First-principles data

PBEsol+DMFT gives ordered Co5Si0.5Ge0.5 (C2/m) a maximum long-time d-shell magnetic moment in the paramagnetic phase of 0.650 Bohr magnetons, a maximum instantaneous local moment of a d shell of 1.564 Bohr magnetons and a quasi-particle mass in units of the bare band mass of 2.053.

PBEsol+DMFT gives L12 NbRh3 a maximum long-time d-shell magnetic moment in the paramagnetic phase of 0.064 Bohr magnetons, a maximum instantaneous local moment of a d shell of 1.704 Bohr magnetons and a quasi-particle mass in units of the bare band mass of 1.148.

PBEsol+DMFT predicts that LaRhGa(100) surface (P4/nmm) (10.7-Å-thick slab) has a maximum long-time d-shell magnetic moment in the paramagnetic phase of 0.039 Bohr magnetons, a maximum instantaneous local moment of a d shell of 1.206 Bohr magnetons and a quasi-particle mass in units of the bare band mass of 1.022.

PBEsol+DMFT gives a neutral In vacancy in NbMn4In (F-43m) (24-atom cell) a maximum long-time d-shell magnetic moment in the paramagnetic phase of 3.170 Bohr magnetons and a maximum instantaneous local moment of a d shell of 3.450 Bohr magnetons.

PBEsol+DMFT gives 3R-MoS2 (R3m) (under +2.25% shear between [11-20] and [0001]) a maximum long-time d-shell magnetic moment in the paramagnetic phase of 0.000 Bohr magnetons and a maximum instantaneous local moment of a d shell of 1.718 Bohr magnetons.

PBEsol+DMFT predicts that ruthenium incorporated on the yttrium sublattice (Ru_{Y}) in rock-salt YN (Fm-3m) (doped with 12.5% ruthenium) has a maximum long-time d-shell magnetic moment in the paramagnetic phase of 0.573 Bohr magnetons and a maximum instantaneous local moment of a d shell of 1.557 Bohr magnetons.

PBEsol+DMFT predicts that NbMoPt6 (P4/mmm) has a maximum long-time d-shell magnetic moment in the paramagnetic phase of 1.253 Bohr magnetons, a maximum instantaneous local moment of a d shell of 2.160 Bohr magnetons and a quasi-particle mass in units of the bare band mass of 1.550.

PBEsol+DMFT predicts that Nb2B3 (Cmcm) has a maximum long-time d-shell magnetic moment in the paramagnetic phase of 0.090 Bohr magnetons, a maximum instantaneous local moment of a d shell of 1.683 Bohr magnetons and a quasi-particle mass in units of the bare band mass of 1.063.

PBEsol+DMFT gives SrFeAl2 (P21/m) a maximum long-time d-shell magnetic moment in the paramagnetic phase of 1.375 Bohr magnetons, a maximum instantaneous local moment of a d shell of 2.049 Bohr magnetons and a quasi-particle mass in units of the bare band mass of 2.456.

PBEsol+DMFT gives NiO2F (C2221) a maximum long-time d-shell magnetic moment in the paramagnetic phase of 1.093 Bohr magnetons, a maximum instantaneous local moment of a d shell of 1.564 Bohr magnetons and a quasi-particle mass in units of the bare band mass of 5.785.

PBEsol+DMFT predicts that MnIr3 (Pm-3m) has a maximum long-time d-shell magnetic moment in the paramagnetic phase of 1.687 Bohr magnetons, a maximum instantaneous local moment of a d shell of 2.593 Bohr magnetons and a quasi-particle mass in units of the bare band mass of 2.363.

PBEsol+DMFT predicts that manganese incorporated on the germanium sublattice (Mn_{Ge}) in β-MoGe2 (I4/mmm) (on 1 of 18 sublattice sites) has a maximum long-time d-shell magnetic moment in the paramagnetic phase of 3.687 Bohr magnetons and a maximum instantaneous local moment of a d shell of 3.825 Bohr magnetons.

PBEsol+DMFT gives CrF3 (R-3c) a maximum long-time d-shell magnetic moment in the paramagnetic phase of 2.938 Bohr magnetons and a maximum instantaneous local moment of a d shell of 3.020 Bohr magnetons.

PBEsol+DMFT gives RuCo2Cu (P4/mmm) a maximum long-time d-shell magnetic moment in the paramagnetic phase of 1.100 Bohr magnetons and a maximum instantaneous local moment of a d shell of 1.732 Bohr magnetons.

PBEsol+DMFT predicts that PtPdNi2(11-20) surface (R3m) (5.3-Å-thick slab) has a maximum long-time d-shell magnetic moment in the paramagnetic phase of 0.889 Bohr magnetons and a maximum instantaneous local moment of a d shell of 1.059 Bohr magnetons.

PBEsol+DMFT predicts that MnPtSeS3 (Cm) has a maximum long-time d-shell magnetic moment in the paramagnetic phase of 3.265 Bohr magnetons and a maximum instantaneous local moment of a d shell of 3.490 Bohr magnetons.

PBEsol+DMFT predicts that Fe2Pt3Mn2 (C2/m) (remark: not the ground state) has a maximum long-time d-shell magnetic moment in the paramagnetic phase of 3.678 Bohr magnetons and a maximum instantaneous local moment of a d shell of 3.823 Bohr magnetons.

PBEsol+DMFT predicts that CoAg2Al2 (R3m) has a maximum long-time d-shell magnetic moment in the paramagnetic phase of 0.630 Bohr magnetons, a maximum instantaneous local moment of a d shell of 1.532 Bohr magnetons and a quasi-particle mass in units of the bare band mass of 1.813.

PBEsol+DMFT gives RhAu (I41/amd) a maximum long-time d-shell magnetic moment in the paramagnetic phase of 0.360 Bohr magnetons, a maximum instantaneous local moment of a d shell of 1.293 Bohr magnetons and a quasi-particle mass in units of the bare band mass of 1.403.

PBEsol+DMFT predicts that LaFeN2 (P3121) has a maximum long-time d-shell magnetic moment in the paramagnetic phase of 2.501 Bohr magnetons and a maximum instantaneous local moment of a d shell of 2.935 Bohr magnetons.

PBEsol+DMFT predicts that Ta12Os3Ru (I4/mmm) has a maximum long-time d-shell magnetic moment in the paramagnetic phase of 0.067 Bohr magnetons, a maximum instantaneous local moment of a d shell of 1.511 Bohr magnetons and a quasi-particle mass in units of the bare band mass of 1.016.

PBEsol+DMFT predicts that MoN2 (P63/mmc) (under 10 GPa) has a maximum long-time d-shell magnetic moment in the paramagnetic phase of 0.046 Bohr magnetons and a maximum instantaneous local moment of a d shell of 1.659 Bohr magnetons.

PBEsol+DMFT gives Mn2RuGa (P4/mmm) (under 8 GPa) a maximum long-time d-shell magnetic moment in the paramagnetic phase of 3.028 Bohr magnetons and a maximum instantaneous local moment of a d shell of 3.316 Bohr magnetons.

PBEsol+DMFT gives FePtAgNi5 (P4/mmm) a maximum long-time d-shell magnetic moment in the paramagnetic phase of 2.641 Bohr magnetons and a maximum instantaneous local moment of a d shell of 2.830 Bohr magnetons.

PBEsol+DMFT predicts that Pd4Ni3Ga (I4/mmm) has a maximum long-time d-shell magnetic moment in the paramagnetic phase of 0.665 Bohr magnetons, a maximum instantaneous local moment of a d shell of 1.058 Bohr magnetons and a quasi-particle mass in units of the bare band mass of 3.098.

PBEsol+DMFT gives Co4AlInGaGe (Pmm2) a maximum long-time d-shell magnetic moment in the paramagnetic phase of 0.356 Bohr magnetons, a maximum instantaneous local moment of a d shell of 1.384 Bohr magnetons and a quasi-particle mass in units of the bare band mass of 1.650.

PBEsol+DMFT gives LuCr2AlO6 (R3) (lattice parameters set to ScCr2AlO6 values) a maximum long-time d-shell magnetic moment in the paramagnetic phase of 2.898 Bohr magnetons and a maximum instantaneous local moment of a d shell of 3.044 Bohr magnetons.

PBEsol+DMFT gives LaNi2Ga2 (I4/mmm) a maximum long-time d-shell magnetic moment in the paramagnetic phase of 0.102 Bohr magnetons, a maximum instantaneous local moment of a d shell of 1.012 Bohr magnetons and a quasi-particle mass in units of the bare band mass of 1.196.

PBEsol+DMFT predicts that TaVCSe2 (P3m1) has a maximum long-time d-shell magnetic moment in the paramagnetic phase of 0.068 Bohr magnetons, a maximum instantaneous local moment of a d shell of 1.784 Bohr magnetons and a quasi-particle mass in units of the bare band mass of 1.121.

PBEsol+DMFT predicts that a (10-10) slab of Y6MnSn2 (thickness ≈ 14 Å, indices referred to the ordered cell, Ge substituted for the outermost Sn) has a maximum long-time d-shell magnetic moment in the paramagnetic phase of 1.406 Bohr magnetons, a maximum instantaneous local moment of a d shell of 2.608 Bohr magnetons and a quasi-particle mass in units of the bare band mass of 1.267.

PBEsol+DMFT gives Fe6Ga3Al2V (Immm) a maximum long-time d-shell magnetic moment in the paramagnetic phase of 0.502 Bohr magnetons, a maximum instantaneous local moment of a d shell of 1.752 Bohr magnetons and a quasi-particle mass in units of the bare band mass of 1.613.

PBEsol+DMFT gives MoTaAlC (P-6m2) a maximum long-time d-shell magnetic moment in the paramagnetic phase of 0.078 Bohr magnetons, a maximum instantaneous local moment of a d shell of 1.748 Bohr magnetons and a quasi-particle mass in units of the bare band mass of 1.063.